Compound & Functional & Conventional cell volume [Å³] & Number of formula units Z \\
\hline
zinc-blende AlSb & PBE+D3 & 237.0 & 4 \\